DFT results

[AFQMC on the volume (with the RPA's size correction)] CuBe2GaSe4 [I-4]: V_AFQMC = 19.10 Å³ per atom, auxiliary-field quantum Monte Carlo correction to the volume = -1.1 %, AFQMC bulk modulus = 80.8 GPa